Simulation summary

BaY4S6 [Cmcm] was studied in r2SCAN meta-GGA, where its E$_{form}$ equals -2.38 eV per atom. Co$_{3}$Si [I4/mcm] was studied in r2SCAN meta-GGA, where its average volume of cobalt atoms by Bader partitioning equals 10.6 Å3 and its average volume of silicon atoms by Bader partitioning equals 10.6 Å3. Mg$_{11}$Y$_{2}$Li$_{6}$ [R$\bar{3}$m] was studied in r2SCAN meta-GGA, where its magnetic moment per atom equals 0.00 μB/atom. InSc$_{3}$Cu$_{3}$Ba$_{3}$O$_{12}$ [I222] was studied in r2SCAN meta-GGA, where its m$_{h}$* along a equals 4.5 m0, its hole effective mass along the b axis equals 4.6 m0 and its hole effective mass along [001] equals 4.8 m0.